Computed values

compound  method  remark  hole barrier from 4H-SiC into Ba₀.₆Ga₀.₄O₁.₂ [eV]
amorphous Ba₀.₆Ga₀.₄O₁.₂/4H-SiC heterojunction  r2SCAN with hybrid band edges  a learned potential made the glass  1.827